DFT results

* SnIn2S2Te2 in R3m: r2SCAN+rVV10 conventional cell volume (hexagonal axes, 21 atoms) 565.8 Å³
* Ti5Sn4 in #193: DFT (r2SCAN) conventional cell volume (Z = 2) 342.7 Å³, volume per atom 19.04 Å³
* BaZnGeSi2 in I-4m2: rev-vdW-DF2 unit cell volume (10 atoms) 220.3 Å³, volume per atom 22.03 Å³
* AuIn2SnBi in P3m1: DFT-PBEsol unit-cell volume (Z = 1) 133.5 Å³